Computed values

crystal & space group & system & functional & remark & result \\
\hline
MgLi$_2$Si & P$\bar{4}$3m & - & r²SCAN & - & max. thickness-shear k² 0.2 %; largest effective e$_{31}$ of a substrate-clamped film 0.16 C m⁻²; maximum thin-film energy harvesting figure of merit 0.11 GPa \\
Fe$_4$La$_3$Si$_4$ & I$\bar{4}$3m & - & r²SCAN & - & mean Bader basin volume V$_{Bader}$ of La 22.0 Å3; mean Bader basin volume V$_{Bader}$ of Fe 13.7 Å3; mean Bader basin volume V$_{Bader}$ of Si 21.8 Å3 \\
GaCuPd$_4$P & P4/mmm & - & PET-OMat-S (machine-learned potential) & - & lowest Γ-point phonon frequency excluding acoustic modes (imaginary reported as negative) 77.33 cm-1 \\
inverse perovskite AlTi$_3$N & - & dilute N-site O & r²SCAN & with a chemical potential of -4.07 eV for the replaced atom & heat of solution with respect to the pure elemental solute -5.43 eV \\